Computed values

According to DFT (r2SCAN), MgZrAu₄ (C2/m) has an electric field gradient (EFG) V_zz at magnesium nuclei of 0.41 ×10²¹ V/m², an asymmetry parameter of the electric field gradient at Mg of 0.93, a Mg quadrupolar coupling constant C_Q (absolute value) of 1.95 MHz, a highest Mg NQR frequency of 0.522 MHz, an electric field gradient (EFG) V_zz at zirconium nuclei of 3.26 ×10²¹ V/m² and an asymmetry parameter of the electric field gradient at Zr of 0.60.

According to r2SCAN+rVV10, ReTeSCl₄ (I-4) has an electric field gradient (EFG) V_zz at rhenium nuclei of -6.51 ×10²¹ V/m², an asymmetry parameter of the electric field gradient at Re of 0.51, a Re quadrupolar coupling constant C_Q (absolute value) of 305 MHz, a highest Re NQR frequency of 87.5 MHz, an electric field gradient (EFG) V_zz at tellurium nuclei of -93.4 ×10²¹ V/m² and an asymmetry parameter of the electric field gradient at Te of 0.15.

According to DFT (r2SCAN), YAg₅ (C2/m) has an electric field gradient (EFG) V_zz at yttrium nuclei of -3.51 ×10²¹ V/m² and an asymmetry parameter of the electric field gradient at Y of 0.59.

According to r2SCAN+U, MnCrF5 (C2/c) has an electric field gradient (EFG) V_zz at manganese nuclei of -5.32 ×10²¹ V/m², an asymmetry parameter of the electric field gradient at Mn of 0.08, a Mn quadrupolar coupling constant C_Q (absolute value) of 42.4 MHz, a highest Mn NQR frequency of 12.7 MHz, an electric field gradient (EFG) V_zz at chromium nuclei of 4.14 ×10²¹ V/m² and an asymmetry parameter of the electric field gradient at Cr of 0.70.

According to DFT (r2SCAN), La₃ZnGa (Cmcm) has an electric field gradient (EFG) V_zz at zinc nuclei of -0.66 ×10²¹ V/m², an asymmetry parameter of the electric field gradient at Zn of 0.05, a Zn quadrupolar coupling constant C_Q (absolute value) of 1.95 MHz, a highest Zn NQR frequency of 0.586 MHz, an electric field gradient (EFG) V_zz at gallium nuclei of -0.61 ×10²¹ V/m² and an asymmetry parameter of the electric field gradient at Ga of 0.25.

According to DFT (r2SCAN), Co₃Ni₂ (R-3m) has an electric field gradient (EFG) V_zz at nickel nuclei of 0.45 ×10²¹ V/m², an asymmetry parameter of the electric field gradient at Ni of 0.00, a Ni quadrupolar coupling constant C_Q (absolute value) of 1.76 MHz and a highest Ni NQR frequency of 0.882 MHz.

At the DFT (r2SCAN) level, Ba₈ZnSn₂ (C2/m) shows an electric field gradient (EFG) V_zz at zinc nuclei of 0.69 ×10²¹ V/m², an asymmetry parameter of the electric field gradient at Zn of 0.44, a Zn quadrupolar coupling constant C_Q (absolute value) of 2.04 MHz, a highest Zn NQR frequency of 0.591 MHz, an electric field gradient (EFG) V_zz at tin nuclei of -4.39 ×10²¹ V/m² and an asymmetry parameter of the electric field gradient at Sn of 0.81.

According to DFT (r2SCAN), CaBi₃O(PO₄)₃ (P2₁/m) has an electric field gradient (EFG) V_zz at calcium nuclei of -2.75 ×10²¹ V/m², an asymmetry parameter of the electric field gradient at Ca of 0.87, a Ca quadrupolar coupling constant C_Q (absolute value) of 2.72 MHz and a highest Ca NQR frequency of 0.535 MHz.